First-principles data

Within r2SCAN meta-GGA, SrCo2AsN (Cmcm) is found to have a mean Bader basin volume (Sr) of 15.7 Å³, a mean Bader basin volume (Co) of 12.4 Å³, a mean Bader basin volume (As) of 20.3 Å³ and a mean Bader basin volume (N) of 13.1 Å³.
Within r2SCAN meta-GGA, VCr3B2 (Fmm2) (-0.8% uniaxial deformation along [001]) (remark: without LO-TO splitting) is found to have a highest zone-center phonon frequency of 685 cm⁻¹.